DFT results

CoRhAs2 (space group P-3m1) / DFT-LDA (remark: doubtful: it includes the strain energy of another functional's geometry) / heat of formation -0.37 eV/atom
monoclinic hafnium oxide (space group P2₁/c), N_{O}-Fᵢ associate / PBE0 (remark: N_O–F_i(+2) can rearrange into a lower defect; the host may rearrange around N_O–F_i(+2); N_O–F_i(0) can rearrange into a lower defect; N_O–F_i can rearrange into a lower defect) / (2+/0) CTL above the VBM 2.23 eV
Heusler LiRh₂Si / SCAN / density of states N(E) averaged over approximately E_F ± 0.2 eV 0.218 states/eV per atom / average Fermi velocity 9.908 10⁵ m/s
rhombohedral Sr₂AsI (space group R3̄m) / PET-OMat-S (machine-learned potential) / C44 13.79 GPa / ν (Hill average) 0.244 / longitudinal wave velocity of the polycrystalline aggregate 3.282 km s⁻¹ / transverse wave speed c_T in a polycrystalline solid 1.908 km s⁻¹ / Θ_D (elastic) 189.5 K
monoclinic BaCr₂Te₄ (space group C2/m) / r2SCAN meta-GGA / cell volume per atom 29.9 Å³ per atom
NiPd12In3 (space group P4/mmm) / r2SCAN meta-GGA / cell volume per atom 15.5 Å³ per atom
orthorhombic BaMgSnSb₂ (space group Cmc2₁), p-type transport / r2SCAN with spin–orbit coupling (remark: The undoped crystal's own electrons and holes change the coefficient by 10 μV/K or more up to 10²¹ per cm³ at 300 K, up to 10²¹ at 600 K and up to 10²¹ at 900 K, and the second set's often at heavier doping and lower temperature too. Those values, of which some even have their sign reversed, hang on the overlap, and on giving electrons and holes the same relaxation time. r2SCAN can close a real gap. HSE06 gives these bands no gap) / peak relaxation-time-normalized power factor at room temperature 0.25 ×10¹⁰ W/(m K² s) / peak relaxation-time-normalized power factor at 600 K 2.2 ×10¹⁰ W/(m K² s) / peak relaxation-time-normalized power factor at 900 K 6.0 ×10¹⁰ W/(m K² s)
hexagonal Na₃Ba₂B₆O₁₂F (space group P6₃/m) / r2SCAN meta-GGA (remark: without LO-TO splitting) / highest optical phonon frequency at Γ 1565 cm⁻¹